Crystal	Symmetry	System	Method	Result
MgCdTe2	Pmn21	-	r²SCAN+rVV10	elastic constant C11 58.8 GPa; elastic constant C12 33.7 GPa; elastic constant C13 28.3 GPa; elastic constant C22 57.4 GPa; elastic constant C23 27.5 GPa; elastic constant C33 67.6 GPa
Na2HOCl	P21/m	-	SevenNet-0 (machine-learned potential)	VRH shear modulus G 7.64 GPa; E_VRH 20.70 GPa; maximum phonon frequency at Γ (simulation cell) 3654 cm^-1; VRH Poisson's ratio 0.354; polycrystalline P-wave velocity 4.054 km s⁻¹; S-wave velocity of the polycrystalline material 1.926 km s⁻¹
Mg2Pb2SnS5	R3m	at 4 GPa	DFT-PBEsol	min. optical phonon freq. at Γ (imag. as negative) 42.60 cm^-1
ScBi4SbTe9	Cm	sheet, 2 layers	r²SCAN+rVV10	theoretical energy band gap 0.91 eV